Simulation summary

crystal & symmetry & theory & phonon entropy Sph(50 K) [J/(mol K)] & phonon entropy Sph(100 K) [J/(mol K)] & phonon entropy Sph(200 K) [J/(mol K)] & phonon entropy Sph(298 K) [J/(mol K)] & phonon entropy Sph(600 K) [J/(mol K)] & phonon entropy Sph(1000 K) [J/(mol K)] \\
\hline
Na4Ga3Si3O12Br & P-43n, No. 218 & r2SCAN meta-GGA & 44 & 138 & 322 & 472 & 798 & 1072 \\
alpha-mercurous molybdate (Hg2MoO4) & - & r2SCAN+rVV10 & 35.0 & 79.1 & 149.1 & 200.9 & 308.0 & 392.7 \\
NaCrGe2O6 & C2/c, No. 15 & r2SCAN+U & 8 & 39 & 113 & 178 & 323 & 443 \\
nickel digermanide (NiGe2) & Cmce, No. 64 & r2SCAN meta-GGA & 8.4 & 32.4 & 73.5 & 101.1 & 151.8 & 189.6 \\